Computed values

Calculations on amorphous TeO₂-B₂O₃ (molar ratio 70:30) with r²SCAN+rVV10 (remark: a learned potential made the glass) yield a harmonic heat capacity (100 K) of 0.199 J/(g K), a harmonic heat capacity (150 K) of 0.281 J/(g K), a harmonic heat capacity (200 K) of 0.348 J/(g K), a harmonic heat capacity (250 K) of 0.402 J/(g K), a harmonic heat capacity (300 K) of 0.446 J/(g K) and a harmonic heat capacity (400 K) of 0.511 J/(g K). Calculations on Tl2ZrTe3 (space group P21/m) with r²SCAN+rVV10 yield an electrons per atom (filled shells, Tl 6s) of 1.9, a band centre from the valence band top (filled shells, Tl 6s) of -5.39 eV, an electrons per atom (filled shells, Tl 6p) of 1.1, an electrons per atom (filled shells, Zr 4d) of 2.8, a band centre from the valence band top (filled shells, Zr 4d) of -2.94 eV and an electrons per atom (filled shells, Te 5s) of 1.7. Calculations on CdMn₂Cl₆ (space group No. 12) with r²SCAN+U+rVV10 yield a calculated least direct gap of 3.93 eV. Calculations on AgCrZrS4 (space group Imma) with r2SCAN meta-GGA yield a vibrational free energy (50 K) of 38 meV/atom, a vibrational free energy (100 K) of 35 meV/atom, a vibrational free energy (200 K) of 18 meV/atom, a vibrational free energy (298 K) of -9 meV/atom, a vibrational free energy (600 K) of -132 meV/atom and a vibrational free energy (1000 K) of -354 meV/atom. With DFT (PBEsol), we obtain for ordered Sr₀.₇₅Ba₀.₂₅S (space group No. 221) a lowest optical phonon at the zone centre (negative if imaginary) of 70.92 cm⁻¹, a mean electronic relative permittivity of 4.891, a long-wavelength refractive index (mean over directions) of 2.212 and a birefringence (extraordinary less ordinary index) of 0.000. With r2SCAN meta-GGA, we obtain for SrZn₃In₉ (space group No. 12) a states at the Fermi level per eV per atom of its element (Sr 4d) of 0.32, a states at the Fermi level per eV per atom of its element (Zn 3d) of 0.009, a states at the Fermi level per eV per atom of its element (In 5s) of 0.11 and a states at the Fermi level per eV per atom of its element (In 5p) of 0.32. With r²SCAN+SOC, we obtain for Cu₂CdSnTe₃S (space group No. 8) (remark: The undoped crystal's own electrons and holes change the coefficient by 10 μV/K or more up to 10¹⁸ per cm³ at 300 K, up to 10¹⁹ at 600 K and up to 10²⁰ at 900 K, and the second set's often at heavier doping and lower temperature too. Those values, of which some even have their sign reversed, hang on the gap, and on giving electrons and holes the same relaxation time. r2SCAN usually makes a gap too narrow. HSE06 gives these bands a gap of 0.62 eV) a undoped conductivity over relaxation time (300 K) of 0.098 ×10¹⁸ per Ω m s, a undoped conductivity over relaxation time (600 K) of 0.91 ×10¹⁸ per Ω m s and a undoped conductivity over relaxation time (900 K) of 2.5 ×10¹⁸ per Ω m s. With DFT (PBEsol), we obtain for MoPt₄Ni₄ (space group No. 139) a density of states within about 0.2 eV of the Fermi level of 1.276 states/eV per atom. With r2SCAN meta-GGA, we obtain for Ce4CNH2 (space group P2/m) a states at the Fermi level per eV per atom of its element (Ce 5d) of 0.45, a states at the Fermi level per eV per atom of its element (Ce 4f) of 1.41, a states at the Fermi level per eV per atom of its element (C 2p) of 0.097, a states at the Fermi level per eV per atom of its element (N 2p) of 0.052 and a states at the Fermi level per eV per atom of its element (H 1s) of 0.002. With r²SCAN+rVV10, we obtain for amorphous Te₀.₄Sb₀.₃₇Ga₀.₁₇Se₀.₀₆ (remark: a learned potential made the glass) a density of 5.66 g/cm³. Calculations on PuRh₂Si₂ (space group No. 139) with r2SCAN meta-GGA yield an interband ε2 (0.5 eV) of 33, an interband ε2 (0.75 eV) of 49, an interband ε2 (1 eV) of 40, an interband ε2 (1.25 eV) of 40, an interband ε2 (1.5 eV) of 34 and an interband ε2 (2 eV) of 18. Calculations on Cs₂CuHgBr₆ (space group No. 139) with r²SCAN+rVV10 yield a mean electron effective mass of 2.60 electron masses. Calculations on NbCr2Ni9 (space group P4/mmm) with r2SCAN meta-GGA yield a quadrupole coupling size (Cr) of 1.65 MHz and a highest NQR line (Cr) of 0.823 MHz. Calculations on a chemically disordered alloy of CuGa₀.₆₂₅In₀.₃₇₅Se₂ (space group No. 122) with r2SCAN meta-GGA yield a mean nearest neighbour distances (In–Se) of 2.60 Å and a mean nearest neighbour distances (Ga–Se) of 2.44 Å. Calculations on P-3m1 SiTe2(0001) on P-6m2 GaSe(0001) with r²SCAN+rVV10 with HSE06 band edges (remark: this method failed a lab check: a barrier's change between two metals on one substrate) yield an electron barrier of 1.37 eV and a hole barrier of 0.411 eV. Calculations on In₂AlAsSe₃ (space group No. 8) with r²SCAN+rVV10 yield a hole mass (along b) of 0.34 m_e, a hole mass (at 2° from c) of 2.7 m_e and a hole mass (at 2° from the normal to the bc plane) of 9.8 m_e.